Calculated properties

Crystal & Symmetry & Case & Theory & Result \\
\hline
CuMnFeTe3 & No. 11 & - & r2SCAN+rVV10 & elastic constant (C46) 5.7 GPa \\
clinopyroxene ZnSiO3 & C2/c & Cr on Zn's site, site 4e at 0 0.77 0.25 & r2SCAN with HSE06 band edges & emission width at 300 K (hole capture at charge 0) 0.74 eV \\